Simulation summary

At the PBE+D3 level, cubic Mg3As2 [Pn-3m] shows a cell volume (Z = 2) of 230.7 Å³.
At the SCAN level, tetragonal Ba4H4At3I [I4mm] shows a volume of the conventional unit cell (24 atoms) of 725.0 Å³.
According to PET-MAD-S 1.6 (machine-learned potential), tetragonal ZrZn3 [I4/mmm] has a volume of the conventional unit cell (Z = 4) of 261.8 Å³.
According to HSE06, Li2InGaSe4 [I-42m] (remark: doubtful: it relaxed to a cell whose proportions differ from the given one's by over 8%) has a volume of the conventional unit cell of 429.7 Å³ and a number of formula units Z of 2.
At the r²SCAN level, monoclinic InGeBO5 [C2/c] shows a conventional cell volume of 301.4 Å³ and a number of atoms in the cell of 32.
At the PBEsol level, trigonal CsLiTeCl6 [P312] shows a volume of the conventional unit cell of 292.9 Å³ and a number of formula units Z of 1.
According to HSE06, rhombohedral In2GaAlN4 [R3m] has a unit cell volume (hexagonal axes) of 314.8 Å³ and a number of formula units Z of 3.
According to PET-OMat-S (machine-learned potential), GdIrSi3 [I4mm] has a cell volume V (Z = 2) of 173.9 Å³ and a volume per atom of 17.39 Å³.
According to r²SCAN, SiSn [Pmm2] has a volume of the unit cell of 214.9 Å³ and a number of atoms in the cell of 8.
At the SevenNet-l3i5 (machine-learned potential) level, ScZrNi2 [Amm2] shows a volume of the unit cell (8 atoms) of 134.6 Å³.
At the PBEsol+D3(BJ) level, Li3As [P63/mmc] shows a cell volume (8 atoms) of 119.6 Å³.
According to PBEsol, Zr8Zn2GaPd [P422] has a cell volume of 233.8 Å³ and a number of formula units Z of 1.